First-principles data

## ferric metaphosphate in P-1
r²SCAN+U results
distance between the nearest phosphorus and oxygen atoms: 1.45 Å
distance between the nearest iron and oxygen atoms: 1.92 Å

## TbNb6Sn6 in P6/mmm
r²SCAN results
intraband plasma frequency: 2.21 eV
√⟨v_F²⟩: 4.71 ×10⁵ m/s
figure of merit ρ0λ: 50.6 ×10⁻¹⁶ Ω m²
lowest Drude plasma frequency: 1.92 eV
maximum Drude plasma frequency: 2.33 eV
resistivity–mean free path product along the best axis: 45.6 ×10⁻¹⁶ Ω m²

## ZrTi2Al4 in I4/mmm
r²SCAN results
CIELAB lightness: 77
a* value: -2
b* (CIELAB color): 7
chroma C*: 8

## Ta2FeCoIr2Zn2 in P-4m2
r²SCAN results
average volume of tantalum atoms by Bader partitioning: 12.9 Å³
average volume of iron atoms by Bader partitioning: 12.2 Å³
average volume of cobalt atoms by Bader partitioning: 12.4 Å³
average volume of iridium atoms by Bader partitioning: 20.3 Å³
average volume of zinc atoms by Bader partitioning: 11.1 Å³